Simulation summary

According to r²SCAN, Sc4SeS3 [Cmmm] (remark: metallic, and in good metals electrons carry most of the heat) has an electronic thermal conductivity κ_e at 300 K estimated using the Wiedemann-Franz law of 17 W/m-K, a B/G ratio of 1.82, a longitudinal speed of sound of 6.58 km/s, a v_t of 3.70 km/s, a Debye sound velocity v_D of 4.12 km/s, a Θ_D of 465 K and a minimum lattice contribution to the thermal conductivity of 1.1 W/m-K. At the r²SCAN level, PtCu2Zn [P4/mmm] shows a N(E_F) of 0.19 per eV per atom.